Computed values

Task: estimate the r2SCAN meta-GGA result for MoHfTi2C4 (space group C2/m).
Answer: ⟨dNN⟩ (Hf site, 6-fold coordination) 2.246 Å